Computed values

MgCd$_4$Hg$_3$Se$_8$ in P3m1
functional: N12
volume of the conventional unit cell: 456.9 Å³
number of formula units Z: 1

W$_2$CoNi in Pmmm
functional: DFT (LDA)
unit cell volume (4 atoms): 50.41 Å³
volume per atom: 12.60 Å³

RbPuCl$_6$ in P$\bar{3}$1c
functional: r2SCAN+U
unit-cell volume (Z = 2): 543.4 Å³
volume per atom: 33.96 Å³

famatinite Cu3SbS4 in I-42m
functional: DFT (r2SCAN)
volume of the conventional unit cell: 309.4 Å³
number of atoms in the cell: 16
volume per atom: 19.34 Å³